Calculated properties

Task: estimate the optB88-vdW result for AuInNCl (space group R3m, rhombohedral).
Answer: conventional cell volume (hexagonal axes) 219.3 Å³, number of formula units Z 3 and volume per atom 18.27 Å³

Task: estimate the LDA result for GeSn₃O₄ (space group Amm2, orthorhombic).
Answer: conventional cell volume 253.7 Å³, number of atoms in the cell 16 and volume per atom 15.86 Å³

Task: estimate the r²SCAN result for Ta₄V₂Ni₃Si₃ (space group Amm2, orthorhombic).
Answer: conventional cell volume 323.8 Å³ and number of formula units Z 2

Task: estimate the SevenNet-l3i5 (machine-learned potential) result for B2 MgSc (space group Pm-3m).
Answer: conventional cell volume 46.48 Å³ and number of atoms in the cell 2

Q: What does r2SCAN+D3(BJ) give for Ba2InO3Cl (space group P4/nmm)?
A: The conventional cell volume is 267.1 Å³ and the number of formula units Z is 2.

Task: estimate the GGA-PBEsol result for Si₃Ge₅ (space group R3m, rhombohedral).
Answer: conventional cell volume (hexagonal axes) 520.4 Å³, number of atoms in the cell 24 and volume per atom 21.68 Å³

Q: What does GGA-PBEsol give for KTlAl₂F₈ (space group Cmmm, orthorhombic)?
A: The conventional cell volume is 322.4 Å³ and the number of atoms in the cell is 24.

Task: estimate the r²SCAN result for LaCuO₃ (space group R-3c, rhombohedral).
Answer: conventional cell volume (hexagonal axes, 30 atoms) 344.2 Å³